tetragonal Zn2Rh4NiTi (P4/mmm) was studied in DFT (r2SCAN), where its M_tot per f.u. equals 2.20 Bohr magnetons.

Within DFT (r2SCAN), triclinic VTiLiC14S4 (P1) (remark: the magnetic order is undecided) is found to have a total spin moment per formula unit of 0.00 μB.

triclinic Bi2O5S (P1) was studied in hybrid DFT (HSE06), where its net magnetic moment equals 0.00 μB per formula unit.

Within hybrid DFT (HSE06), SiB2O5 (C2) is found to have a magnetic moment of 0.00 μB per formula unit.

Within r²SCAN+rVV10, CsSiPTe (P21/c) is found to have a total magnetic moment of 0.00 μB/formula unit.

cubic NpRa6O8 (Fm-3m) was studied in DFT (r2SCAN), where its magnetic moment equals 2.86 μB/formula unit.

rhombohedral Zn9Ti2Zr (R-3m) was studied in DFT (r2SCAN), where its total magnetic moment equals 0.00 μB/formula unit.

Within optB86b-vdW, Sr2NiO3F (P4/nmm) (remark: another spin order may be lower) is found to have a net magnetic moment of 0.94 μB/formula unit.

Within HSE06+D3, trigonal InHgIO6 (P321) is found to have a total magnetic moment of 0.00 μB per formula unit.

Within DFT (r2SCAN), SrMn2Ge2 (I4/mmm) is found to have a magnetic moment of 0.00 μB/formula unit.

orthorhombic IrNdGe2 (Immm) was studied in DFT (r2SCAN) (remark: 4f moments left out), where its net moment per formula unit equals 0.00 μB.

cubic Re3La3O11 (Pn-3) was studied in DFT (PBEsol), where its magnetic moment equals 0.00 μB per formula unit.

Within DFT (r2SCAN), rhombohedral GaIrCa2C6 (R3m) is found to have a net moment per formula unit of 0.00 μB.

Within r²SCAN+rVV10, BiAs3 (R-3m) is found to have a net magnetic moment of 0.00 μB/formula unit.

Within DFT (r2SCAN), Cs2Sc18S21 (P-62m) is found to have a net moment per formula unit of 0.00 μB.

orthorhombic ZrI2Br (Ama2) was studied in r²SCAN+rVV10, where its magnetic moment per formula unit equals 0.00 μB.

half-Heusler PtGdSb was studied in DFT (r2SCAN), where its magnetic moment per formula unit equals 0.00 μB.

Within DFT (r2SCAN), monoclinic Mn3Te2Se2 (C2/m) is found to have a magnetic moment of 0.00 μB/formula unit.

tetragonal FeMo (P4/mmm) was studied in DFT (PBE) (remark: another spin order may be lower), where its total magnetic moment equals 1.88 μB per formula unit.

rhombohedral Pb2Cs2S3 (R-3m) was studied in DFT (r2SCAN), where its magnetic moment equals 0.00 μB/formula unit.

BaMn3Co4O12 (Im-3) was studied in DFT (r2SCAN) (remark: another spin order may be lower), where its M_tot per f.u. equals 19.0 Bohr magnetons.

Within DFT (r2SCAN), orthorhombic TaInN (Cmc21) is found to have a magnetic moment of 0.00 μB/formula unit.

Within DFT (r2SCAN), monoclinic Ba5CAs2 (P21) is found to have a net magnetic moment of 0.00 μB/formula unit.

Within DFT (r2SCAN), tetragonal PdTa (P4/nmm) is found to have a magnetic moment per formula unit of 0.00 μB.

Within HSE06+D3, triclinic Sb2Te5O16F8 (P1) is found to have a total spin moment of 0.00 μB per formula unit.

Within DFT (r2SCAN), CuMg7Zn8Be15AlTe32 (P-42m) is found to have a magnetic moment per formula unit of 0.00 μB.

Within LDA+U, monoclinic wolframite-type cupric tungstate (remark: not the ground state) is found to have a magnetic moment of 1.00 μB/formula unit.

orthorhombic Al9Os3Th2 (Cmcm) was studied in DFT (r2SCAN), where its M_tot per f.u. equals 0.00 Bohr magnetons.

monoclinic Fe3MnAs4 (Pm) was studied in DFT (r2SCAN) (remark: the magnetic order is undecided), where its total magnetic moment per formula unit equals 1.01 μB.

Within DFT (PBE), orthorhombic CoFeB (Pbcm) (remark: another spin order may be lower) is found to have a total magnetic moment per formula unit of 3.01 μB.

monoclinic Zn3Cu11GeS15 (Cm) was studied in DFT (r2SCAN), where its magnetic moment equals 0.00 μB per formula unit.

tetragonal SnFeMn (P4/nmm) was studied in DFT (r2SCAN), where its total spin moment equals 6.72 μB per formula unit.